Q: What does golden rule on k·p from HSE with spin-orbit coupling, exact exchange interpolated by composition give for strained GaSb with ε = +1.5%?
A: The spontaneous radiative recombination coefficient B is 2.35 10⁻¹⁰ cm³/s.

Q: What does VASP (mBJ) give for Ga₄As₃Sb as modeled?
A: The spontaneous radiative recombination coefficient B is 0.335 10⁻¹⁰ cm³/s, the log₁₀ C_n (direct Auger) is -29.61 cm⁶/s and the energy offset of the lowest satellite valley (X or L) is 0.316 eV.